Calculated properties

compound  space group  functional  result
dicopper telluride  P6<sub>3</sub>/mmc  PBEsol  conventional cell volume (6 atoms) 112.8 Å³
Pb<sub>4</sub>Se<sub>5</sub>S<sub>3</sub>  Cm  PET-OMat-S (machine-learned potential)  conventional cell volume 693.5 Å³; number of formula units Z 2; volume per atom 28.89 Å³
radium lead fluoride RaPbF<sub>6</sub>  R-3  r2SCAN  conventional cell volume (hexagonal axes, 24 atoms) 381.6 Å³
Cs<sub>2</sub>K<sub>2</sub>PtC<sub>2</sub>I<sub>2</sub>  C2/m  r²SCAN+rVV10  conventional cell volume 657.4 Å³; number of atoms in the cell 18
SnSiC2  P-4m2  SCAN  conventional cell volume 51.71 Å³; number of atoms in the cell 4
zirconium lead carbide Zr<sub>3</sub>PbC  Cmcm  r²SCAN+rVV10  conventional cell volume (20 atoms) 386.4 Å³; volume per atom 19.32 Å³
magnesium antimonate  P-31m  rSCAN  conventional cell volume (Z = 1) 103.9 Å³
Mg2Ge3O8  P63mc  r2SCAN  conventional cell volume (26 atoms) 266.8 Å³; volume per atom 10.26 Å³
magnesium calcium oxide MgCa<sub>3</sub>O<sub>4</sub>  Pmmm  r2SCAN  conventional cell volume (8 atoms) 102.6 Å³; volume per atom 12.83 Å³
MnNi<sub>6</sub>Al intermetallic  P4/mmm  PBEsol  conventional cell volume 86.54 Å³; number of formula units Z 1; volume per atom 10.82 Å³
CoPtCu<sub>10</sub> intermetallic  C2/m  PBEsol  conventional cell volume 278.9 Å³; number of formula units Z 2
ZnGeIn<sub>2</sub>O<sub>5</sub>  P3m1  r²SCAN+rVV10  conventional cell volume 112.7 Å³; number of formula units Z 1
WPt12  Im-3  r2SCAN  conventional cell volume (Z = 2) 411.3 Å³
Ta<sub>4</sub>Nb intermetallic  P-1  PBEsol  conventional cell volume 88.22 Å³; number of formula units Z 1
Li<sub>4</sub>Mg<sub>2</sub>Cd<sub>2</sub>Bi<sub>3</sub>Sb  Fmm2  PBEsol  conventional cell volume (Z = 4) 1221 Å³
phenacite-type trigermanium tetranitride  -  PBEsol  conventional cell volume (Z = 2) 173.0 Å³
GdBiV2O8  I-4m2  r²SCAN+U  conventional cell volume (24 atoms) 337.2 Å³
strontium monoxide  P6<sub>3</sub>/mmc  r²SCAN+rVV10  conventional cell volume (16 atoms) 272.0 Å³
ordered Sn<sub>0.125</sub>Ge<sub>0.75</sub>Si<sub>0.125</sub>  P3m1  PBE  conventional cell volume (8 atoms) 200.3 Å³
La<sub>2</sub>Rh<sub>4</sub>Ge<sub>3</sub>Si  P-4m2  r2SCAN  conventional cell volume 183.6 Å³; number of atoms in the cell 10
ordered NiSi<sub>0.125</sub>Ge<sub>0.875</sub>  R3  PBEsol  conventional cell volume (hexagonal axes) 599.0 Å³; number of atoms in the cell 48
sodium lithium fluoride NaLi<sub>2</sub>F<sub>3</sub>  Immm  SevenNet-l3i5 (machine-learned potential)  conventional cell volume (Z = 2) 125.0 Å³; volume per atom 10.42 Å³
TiCrB4  Immm  r2SCAN  conventional cell volume 97.92 Å³; number of formula units Z 2
In<sub>4</sub>N<sub>2</sub>PSb  Cm  r2SCAN  conventional cell volume (Z = 2) 355.3 Å³